Simulation summary

HSE06 + SOC gives p-type carriers in AlInBaF₆ (space group P3m1, #156) a thermopower S with 1e+18 carriers/cm³ at 900 K of 809 μV K⁻¹, a thermopower S with 1e+19 carriers/cm³ at 900 K of 611 μV K⁻¹, a thermopower S with 1e+20 carriers/cm³ at 900 K of 412 μV K⁻¹ and a thermopower S with 1e+21 carriers/cm³ at 900 K of 215 μV K⁻¹. r2SCAN meta-GGA predicts that GaCuBeSe₃ (space group Cc, #9) has a relative energy vs. the Cm ordering with 71% heteroatomic pairs of -0.636 meV/atom. HSE06 hybrid DFT gives K3BiPu2Te6 (space group C2/m) a calculated Eg of 2.09 eV. r2SCAN+rVV10 gives RuAl (110)/cubic CuI (110) a minimum interfacial distance of 2.53 Å and a potential step due to the interface dipole of 0.694 eV. r2SCAN meta-GGA predicts that Pd₂HfLa (space group R3̄m, #166) has a free-carrier plasma energy without interband screening of 3.86 eV, a smallest principal Drude plasma energy ħω_p of 2.87 eV, a lowest bulk plasmon energy of 11.66 eV, a LSPR quality factor −ε′/ε″ (λ = 633 nm) of 0.24, a solar absorptivity of the opaque material of 44 % and a luminous transmittance T_lum for a 10 nm thin film of 32 %. r2SCAN+rVV10 shifted to the HSE06 gap predicts that Tl₂KCs₃H₆ (space group P3̄m1, #164) has a static index of refraction (electronic only) of 2.06, a high-frequency relative permittivity of 4.25, an index of refraction at 589 nm of 2.25, a static electronic birefringence of 0.008, a birefringence Δn at 589 nm of 0.056 and a photon energy at which the direct absorption coefficient reaches 1 μm⁻¹ of 2.58 eV. r2SCAN meta-GGA gives CaFe2O4-type Al₂MgO₄ a formation energy of -3.16 eV per atom. Measurements on Al2MgO4 (spinel, Fd-3m) find a formation enthalpy of -3.404 eV/atom (298.15 K, activity-corrected Al-Mg melt equilibrium). r2SCAN meta-GGA gives ordered Mg₀.₁₂₅Zn₀.₈₇₅Se (space group F4̄3m, #216) (remark: signs depend on the cell's orientation) an ionic part of the EO coefficient r41 of -0.16 pm/V. r2SCAN meta-GGA predicts that In₁₅Mg₄Sr (space group P4/mmm, #123) has a B0 of 44 GPa. r2SCAN meta-GGA predicts that CuAg₆Se₄ (space group I4̄2m, #121) has a lightness (L*) of 62, an a* (CIELAB colour) of -3, a b* coordinate in CIELAB colour space of 0.00 and a C* (CIELAB color) of 3. TPSS gives PbHgCu₂S₃Se (space group Cm, #8) (remark: doubtful: it includes the strain energy of another functional's geometry) a formation energy of -0.13 eV per atom. Stillinger-Weber (force field) gives ZnCd₃Te₃S (space group Pmm2, #25) (uniaxial strain ε = -1% along [001]) a softest optical mode frequency at q = 0 (negative if unstable) of 57.47 1/cm.